1. Ba4Cd3Tl [I4/mmm]: r2SCAN calculated energy band gap 0.00 eV
2. O9Sb2Si3 [P63/m]: r2SCAN+D4 enthalpy of formation -2.48 eV atom⁻¹
3. CeO6Rb2U [Fm-3m]: r2SCAN shifted to the HSE06 gap n∞ 2.09, high-frequency relative permittivity 4.37, n(589 nm) 2.17, Vd 18, lowest photon energy with direct absorption coefficient α_dir ≥ 1 μm⁻¹ 3.90 eV, calculated optical absorption onset relative to Eg 0.27 eV
4. Mg6Se5S [C2/m], holes: r2SCAN+SOC thermoelectric power (TEP) at room temperature with doping of 1e+18 per cubic centimetre 560 μV/K, thermoelectric power (TEP) at room temperature with doping of 1e+19 per cubic centimetre 365 μV/K, thermoelectric power (TEP) at room temperature with doping of 1e+20 per cubic centimetre 189 μV/K, thermoelectric power (TEP) at room temperature with doping of 1e+21 per cubic centimetre 70 μV/K
5. AgCaPdY [F-43m]: r2SCAN 4d-projected electron count per Y site in the occupied bands 2.2, centre of gravity of the occupied Y 4d states with respect to the Fermi energy -1.90 eV, 4d-projected electron count per Pd site in the occupied bands 9.5, centre of gravity of the occupied Pd 4d states with respect to the Fermi energy -3.02 eV, 4d-projected electron count per Ag site in the occupied bands 9.8, centre of gravity of the occupied Ag 4d states with respect to the Fermi energy -5.35 eV
6. N2TiZr5 [Cmcm]: r2SCAN V/N 17.4 Å³ per atom
7. Ir3ScSi7 [R-3c], n-type conduction: HSE06+SOC maximum power factor divided by relaxation time at room temperature with a Seebeck coefficient magnitude of at least 100 μV/K 9.2 ×10¹⁰ W/(m K² s)
8. CaCu2Si(10-10) surface [R-3m], d_slab = 7.1 Å: PBEsol density of states within about 0.2 eV of the Fermi energy 0.317 states/eV per atom